| compound | space group | functional | result |
|---|---|---|---|
| tetragonal NbGe3 | I4/mmm | PET-OMat-S (machine-learned potential) | volume of the conventional unit cell (Z = 2) 140.3 Å³ |
| monoclinic Ca3Sn2PbSe6 | C2/m | PBEsol | volume of the conventional unit cell 631.2 Å³; number of atoms in the cell 24 |
| BaTbMgFeO5 | P4mm | HSE06 | volume of the conventional unit cell 115.6 Å³; number of atoms in the cell 9 |
| cubic CuS | Fm-3m | PBEsol | volume of the conventional unit cell 111.1 Å³; number of atoms in the cell 8 |
| tetragonal Au4Cu3 | I4/mmm | PET-OMat-S (machine-learned potential) | volume of the conventional unit cell (14 atoms) 214.8 Å³; volume per atom 15.34 Å³ |
| monoclinic Ni2V2O7 | P2_1/c | r²SCAN+U | volume of the conventional unit cell 499.8 Å³; number of formula units Z 4 |
| Ru3Al | Fm-3m | MACE-MPA-0 (machine-learned potential) | volume of the conventional unit cell (16 atoms) 222.8 Å³ |
| monoclinic C7H4Br2O | P2_1/m | PET-MAD-S 1.6+D3(BJ) (machine-learned potential) | volume of the conventional unit cell (Z = 2) 355.7 Å³; volume per atom 12.70 Å³ |
| SnSi7 | Cm | PET-MAD-S 1.6 (machine-learned potential) | volume of the conventional unit cell 349.3 Å³; number of formula units Z 2 |
| tetragonal Fe5CoRh2 | I4/mmm | r²SCAN | volume of the conventional unit cell 201.0 Å³; number of atoms in the cell 16 |
| tetragonal YGe | I4_1/amd | r²SCAN | volume of the conventional unit cell (16 atoms) 365.4 Å³ |
| hexagonal Hf3W2Co3B | P6_3/mcm | PBE | volume of the conventional unit cell (18 atoms) 267.5 Å³ |
| monoclinic SbAlPAs | Cm | r²SCAN | volume of the conventional unit cell (Z = 6) 596.8 Å³ |
| cubic CsKTeCl6 | F-43m | revPBE+D3 | volume of the conventional unit cell (36 atoms) 1144 Å³; volume per atom 31.78 Å³ |
| orthorhombic YHf2ZrN5 | Cmcm | r²SCANh | volume of the conventional unit cell (36 atoms) 454.0 Å³ |
| tetragonal ThPb | P4/mmm | PET-OMat-S (machine-learned potential) | volume of the conventional unit cell (2 atoms) 60.68 Å³; volume per atom 30.34 Å³ |
| tetragonal Hf2Ni2AlSb | I-42d | r²SCAN | volume of the conventional unit cell (24 atoms) 428.6 Å³ |
| orthorhombic NiAu8In5 | Amm2 | SOGGA | volume of the conventional unit cell 501.3 Å³; number of atoms in the cell 28 |
| monoclinic CaPbS2 | C2/m | PET-OMAD-S (machine-learned potential) | volume of the conventional unit cell (24 atoms) 581.3 Å³ |
| cubic PbZrO3 | Pm-3m | TPSS | volume of the conventional unit cell (Z = 1) 72.15 Å³; volume per atom 14.43 Å³ |
| tetragonal SrCuPS4 | I-4 | r²SCAN+rVV10 | volume of the conventional unit cell (14 atoms) 335.7 Å³ |
| cubic FeRhPtCu | F-43m | r²SCAN | volume of the conventional unit cell (16 atoms) 213.0 Å³ |
| orthorhombic NbWMo2 | Immm | PBEsol | volume of the conventional unit cell 127.2 Å³; number of atoms in the cell 8 |
| rhombohedral Cd4NiO5 | R-3m | PBE+U | volume of the conventional unit cell (hexagonal axes) 382.5 Å³; number of atoms in the cell 30; volume per atom 12.75 Å³ |